First-principles data

| Compound | Symmetry | Method | Reflectance at 450 nm [%] | Reflectance at 550 nm [%] | Reflectance at 633 nm [%] | Reflectance at 650 nm [%] |
|---|---|---|---|---|---|---|
| BiCu$_3$Pd$_4$ | P4/mmm | r2SCAN | 55 | 60 | 62 | 63 |
| SiSrZn | P$\bar{6}$m2 | r2SCAN | 26 | 50 | 51 | 51 |